Mo1 O7 W2 [Cmmm] / r²SCAN+U+rVV10 / heat of formation: -1.9 eV/atom